Q: What does r2SCAN give for Cu₂SnSeS₂ [Cc]?
A: The shear modulus (Hill average) is 27.85 GPa, the Young's modulus (Hill average) is 73.82 GPa, the Poisson's ratio (Hill average) is 0.325, the longitudinal speed of sound in a polycrystal is 4.582 km/s, the transverse speed of sound in a polycrystal is 2.333 km/s and the elastic Debye temperature is 282.0 K.

Task: estimate the r²SCAN shifted to the HSE06 gap result for KSrCuF₆ [P312].
Answer: refractive index at long wavelengths 1.51, electronic permittivity 2.27, refractive index at 589 nm 1.53, birefringence at long wavelengths 0.005, birefringence at 589 nm 0.004 and Abbe number 27